DFT results

Ba3Gd2P4S16 (space group Pbcn, #60); PBE0 (remark: in its own antiferromagnetic order); magnetic moment: 0.00 μB per formula unit
tetragonal CsO2; r²SCAN+D3 (remark: in its own antiferromagnetic order); total magnetic moment: 0.00 μB/formula unit
LaSb2FeO6 (space group R3, #146); DFT (PBE) (remark: another spin order may be lower); magnetic moment per formula unit: 5.0 μB
MnFePtNi9 (space group P4mm); DFT (PBEsol) (remark: another spin order may be lower); total magnetic moment per formula unit: 12.16 μB
cubic spinel CoFe2O4; r²SCAN+U; total magnetic moment: 7.0 μB per formula unit
Ga4Hf5O16 (space group C2/m); DFT (r2SCAN); total magnetization per formula unit: 0.00 μ_B
Sr6Ga7O16 (space group I-43d, #220); DFT (r2SCAN); magnetic moment per formula unit: 0.00 μB
Mn4Co8Ga3Ge (space group R-3m, #166); DFT (r2SCAN); total magnetization per formula unit: 18.07 μ_B
In2TiO5 (space group Pnma); DFT (r2SCAN); magnetic moment: 0.00 μB/formula unit
AgZn2Al (space group P-6m2, #187); DFT (r2SCAN); magnetic moment: 0.00 μB per formula unit
orthorhombic MnNiGe; DFT (r2SCAN) (remark: the magnetic order is undecided); total magnetic moment: 3.3 μB/formula unit
Fe4SnC2Se (space group P-6m2); PBEsol+SOC (remark: another spin order may be lower); magnetic moment per formula unit: 4.61 μB
Tl3PaSe4 (space group I-43m, #217); r²SCAN+rVV10; total magnetization per formula unit: 0.00 μ_B
HfSnS3 (space group Pnma); DFT (r2SCAN); total spin moment: 0.00 μB/formula unit
rutile FeF2 (space group P4_2/mnm, #136); DFT (PBE); total magnetic moment: 0.00 μB per formula unit
Li3CuMg2Se4 (space group I-42m, #121); hybrid DFT (HSE06); total magnetic moment per formula unit: 0.00 μB
CoSbF8 (space group P-1); r²SCAN+U; total magnetization per formula unit: 0.00 μ_B
Na2La2V3O10 (space group I4/mmm, #139); DFT (r2SCAN) (remark: other calculations of this phase find no net moment); net moment: 3.01 μB/formula unit
rutile MnO2; r²SCAN+U; magnetic moment per formula unit: 0.00 μB
Ag15CuBe8Ge8O32 (space group C2, #5); hybrid DFT (HSE06); total magnetic moment per formula unit: 0.00 μB
monoclinic K2SnBr6; r²SCAN+rVV10; magnetic moment per formula unit: 0.00 μB
TaCrC2 (space group P4/mmm); DFT (r2SCAN) (remark: another spin order may be lower); magnetic moment: 2.51 μB/formula unit
LiMoO2 (space group F-43m, #216); HSEsol; total magnetic moment: 0.00 μB per formula unit
Ga3Al (space group Cm, #8); DFT (r2SCAN); magnetic moment per formula unit: 0.00 μB